Calculated properties

GeP2 in #55 by r²SCAN+rVV10 -> mean Ge Bader volume 15.9 Å3, mean P Bader volume 23.9 Å3